Calculated properties

orthorhombic AuLa4Te3 in Cmmm by r²SCAN+rVV10 -> resistivity–mean free path product along the worst axis 50.8 ×10⁻¹⁶ Ω m², transport spin polarization -7 %
monoclinic CLa4O2S in P2/m by r²SCAN -> resistivity–mean free path product along the worst axis 22.1 ×10⁻¹⁶ Ω m²
1T-titanium diselenide by r²SCAN+rVV10 -> resistivity–mean free path product along the worst axis 271 ×10⁻¹⁶ Ω m²
Zr2Pd3Cu4 in C2/m by r²SCAN -> resistivity–mean free path product along the worst axis 22.9 ×10⁻¹⁶ Ω m²
tetragonal CuLaPtSi2 in I-4m2 by r²SCAN -> resistivity–mean free path product along the worst axis 16.1 ×10⁻¹⁶ Ω m²
LaMgIn2 in Cmcm by r²SCAN -> resistivity–mean free path product along the worst axis 27.8 ×10⁻¹⁶ Ω m²
triclinic Mo5V2W2 in P-1 by r²SCAN -> resistivity–mean free path product along the worst axis 9.69 ×10⁻¹⁶ Ω m²
monoclinic Au11BaSi in C2/m by r²SCAN -> resistivity–mean free path product along the worst axis 24.3 ×10⁻¹⁶ Ω m²
Sr3Rh3Ga8 in Immm by r²SCAN -> resistivity–mean free path product along the worst axis 28.5 ×10⁻¹⁶ Ω m²
orthorhombic BiPPd3 in Pnma by r²SCAN -> resistivity–mean free path product along the worst axis 20.9 ×10⁻¹⁶ Ω m²
Zr2Ru5InSi2 in P4/mbm by r²SCAN -> resistivity–mean free path product along the worst axis 62.9 ×10⁻¹⁶ Ω m²
tetragonal Ba4InZn in P4/mmm by r²SCAN+rVV10 -> resistivity–mean free path product along the worst axis 136 ×10⁻¹⁶ Ω m², transport spin polarization -5 %
trigonal CaLiPt2Si2 in P-3m1 by r²SCAN -> resistivity–mean free path product along the worst axis 28.5 ×10⁻¹⁶ Ω m²
SrAg3F12 in R-3c by r²SCAN -> resistivity–mean free path product along the worst axis 296 ×10⁻¹⁶ Ω m², transport spin polarization -100 %
La2ScPt4Ga3 in P-4m2 by r²SCAN -> resistivity–mean free path product along the worst axis 48.1 ×10⁻¹⁶ Ω m²
rhombohedral La3Ni7Pd2 in R-3m by r²SCAN -> resistivity–mean free path product along the worst axis 30.1 ×10⁻¹⁶ Ω m²
La5Ag5Zn2 in C2/m by r²SCAN -> resistivity–mean free path product along the worst axis 34.9 ×10⁻¹⁶ Ω m²
tetragonal Ca4In5Sc in P4/mmm by r²SCAN -> resistivity–mean free path product along the worst axis 22.3 ×10⁻¹⁶ Ω m²
orthorhombic CaCu6Mg6 in Immm by r²SCAN -> resistivity–mean free path product along the worst axis 12.5 ×10⁻¹⁶ Ω m²
tetragonal HfLaZn2 in P4/mmm by r²SCAN -> resistivity–mean free path product along the worst axis 32.7 ×10⁻¹⁶ Ω m²
hexagonal Ru3SiY2 in P63/mmc by r²SCAN -> resistivity–mean free path product along the worst axis 19.8 ×10⁻¹⁶ Ω m², transport spin polarization -27 %
tetragonal Cu4GaScTiZn in P4/mmm by r²SCAN -> resistivity–mean free path product along the worst axis 14.9 ×10⁻¹⁶ Ω m²
ZnIn12Bi3 in P4/mmm by r²SCAN -> resistivity–mean free path product along the worst axis 14.7 ×10⁻¹⁶ Ω m²
Sc4O5 in I4/m by r²SCAN -> resistivity–mean free path product along the worst axis 18.7 ×10⁻¹⁶ Ω m²
CoRh2Se2 in Ibam by r²SCAN -> resistivity–mean free path product along the worst axis 55.6 ×10⁻¹⁶ Ω m²
AgAu5Zn6 in Cmmm by r²SCAN -> resistivity–mean free path product along the worst axis 9.99 ×10⁻¹⁶ Ω m²
tetragonal Pd15Sn4Ti in P4/mmm by r²SCAN -> resistivity–mean free path product along the worst axis 69.9 ×10⁻¹⁶ Ω m²
orthorhombic N2PSc4 in Cmcm by r²SCAN -> resistivity–mean free path product along the worst axis 34.3 ×10⁻¹⁶ Ω m², transport spin polarization 28 %
tetragonal LaNb2Os2 in I4/mmm by r²SCAN -> resistivity–mean free path product along the worst axis 17.1 ×10⁻¹⁶ Ω m²
tetragonal MgTi2Zr in P4mm by r²SCAN -> resistivity–mean free path product along the worst axis 28.0 ×10⁻¹⁶ Ω m²
orthorhombic MnNi2Y2 in Immm by r²SCAN -> resistivity–mean free path product along the worst axis 25.6 ×10⁻¹⁶ Ω m²
SrAu5Ga in I-4m2 by r²SCAN -> resistivity–mean free path product along the worst axis 21.3 ×10⁻¹⁶ Ω m²